DFT results

Calculations on W2RuCo in P4/mmm, #123 with SCAN yield a conventional cell volume of 54.58 Å³ and a number of formula units Z of 1. Calculations on BiSI in P3m1, #156 with rev-vdW-DF2 yield a cell volume V of 97.89 Å³, a number of atoms in the cell of 3 and a volume per atom of 32.63 Å³. Calculations on Ag2ZnSi2 in C2/m with PET-OMAD-S (machine-learned potential) yield a conventional cell volume of 174.0 Å³ and a number of atoms in the cell of 10. Calculations on LiCo2O4 in C2/c with r²SCAN+U yield a unit cell volume (28 atoms) of 253.1 Å³. Calculations on SnS2 in P21/c, #14 with r²SCAN+D3(BJ) yield a volume of the unit cell (Z = 4) of 329.2 Å³. Calculations on Au2Bi2SnSb in Pmm2, #25 with GGA-PBE yield a volume of the conventional unit cell (12 atoms) of 341.5 Å³ and a volume per atom of 28.46 Å³. With r²SCAN, we obtain for Fe2S3 in Cc, #9 a cell volume of 430.6 Å³ and a number of formula units Z of 4. With PET-OMat-S (machine-learned potential), we obtain for Na6S2Se in I4/mmm a volume of the conventional unit cell of 443.7 Å³, a number of formula units Z of 2 and a volume per atom of 24.65 Å³. Calculations on CaAl2TiO6 in R32 with GGA-PBEsol yield a unit cell volume (hexagonal axes) of 289.1 Å³ and a number of atoms in the cell of 30. Calculations on In4P3Bi in P-43m, #215 with PET-OMat-S+D3(BJ) (machine-learned potential) yield a unit cell volume of 227.9 Å³, a number of formula units Z of 1 and a volume per atom of 28.48 Å³. With r²SCAN, we obtain for Sc3GaO in P63/mmc, #194 a cell volume of 166.2 Å³, a number of formula units Z of 2 and a volume per atom of 16.62 Å³. With HSE, we obtain for V5Mo in Cmmm a unit-cell volume (12 atoms) of 161.1 Å³. Calculations on Fe2Co3Pt3 in P-4m2, #115 with GGA-PBE yield a unit cell volume (Z = 1) of 105.0 Å³ and a volume per atom of 13.13 Å³. Calculations on Cu2CoSnS4 in I-42m, #121 with PBE+U yield a unit-cell volume of 322.4 Å³ and a number of atoms in the cell of 16. With SevenNet-l3i5 (machine-learned potential), we obtain for PtAg3 in Pm-3m, #221 a unit cell volume of 69.07 Å³, a number of formula units Z of 1 and a volume per atom of 17.27 Å³. Calculations on Mg2AgAu3Cu10 in Cm with r²SCAN yield a conventional cell volume of 454.2 Å³ and a number of atoms in the cell of 32.